r2SCAN gives GaInCu₂S₄ (#82) (remark: signs depend on the cell's orientation) a r41 (ionic) of 1.12 pm/V, a r63 (ionic) of 1.07 pm/V, a r51 (ionic) of -0.08 pm/V and a r13 (ionic) of -0.15 pm/V. r2SCAN predicts that In₆Ag₆Y (#71) has a principal EFG component Vzz at the Y site of -0.76 ×10²¹ V/m² and a quadrupole asymmetry parameter for yttrium of 0.97. r2SCAN predicts that Ga₄Cu₂Sr₃ (#12) has an imaginary part of the dielectric constant due to interband transitions at 0.5 eV of 63, an imaginary part of the dielectric constant due to interband transitions at 0.75 eV of 45, an imaginary part of the dielectric constant due to interband transitions at 1 eV of 37, an imaginary part of the dielectric constant due to interband transitions at 1.25 eV of 22, an imaginary part of the dielectric constant due to interband transitions at 1.5 eV of 22 and an imaginary part of the dielectric constant due to interband transitions at 2 eV of 13. r2SCAN predicts that Mg5CdPt4Au2 (I4/mmm) has an average volume per atom of 16.4 A^3/atom. rVV10 gives the point defect Sn(Sb) (site 2 of 2) in GeSbF₅ (#1) (sublattice concentration 1/4) a net spin magnetisation per cell of 1 Bohr magnetons. r2SCAN gives U2Mo3Si4 (P21/c) a worst-axis ρ0λ of 32.8 ×10⁻¹⁶ Ω m² and a current spin polarisation P of -15 %. r²SCAN+rVV10 shifted to the HSE06 gap gives C₄H₄CuN₃O₃ (#62) a long-wavelength index of refraction of 1.97, an ε∞ of 3.89, a refractive index at 589 nm of 2.22, a Δn (long-wavelength limit) of 0.513, a birefringence (λ = 589 nm) of 0.920 and an optical absorption edge at 1 μm⁻¹ (direct transitions only) of 2.42 eV. r2SCAN gives AlGeO₃ (#162) (for T = 300 K) a lattice contribution to the thermal conductivity of 45 W m-1 K-1, a lattice thermal conductivity κ_pure of isotopically pure material of 46 W m-1 K-1, a κph with boundary scattering for 100 nm grains of 17 W m-1 K-1, a phonon thermal diffusivity of 19 mm²/s, a volumetric specific heat at constant volume of 2.40 MJ/(m³ K) and a heat-capacity-weighted anharmonic linewidth (% of frequency) of 0.59. r²SCAN+U predicts that RuCuLaSrO₆ (#7) has a maximum sphere-projected spin moment of 1.54 Bohr magnetons and an energy by which the best altermagnetic configuration is favored over the best non-altermagnetic one of -1.9 meV per magnetic atom. r²SCAN+rVV10 and r²SCAN predicts that GaAgSiSe₄ (#82) has a ⟨ħω_LO⟩ of 29 meV. r2SCAN gives Al(IO3)3 (P63) an electron band mass of 0.96 m₀. LDA predicts that sodium chlorate (NaClO₃) (#198) has a second-order elastic constant C33 of 70.4 GPa, a second-order elastic constant C44 of 14.6 GPa and a second-order elastic constant C66 of 14.6 GPa. In the lab, it shows a C44 of 12 GPa (single crystal, diffuse X-ray scattering).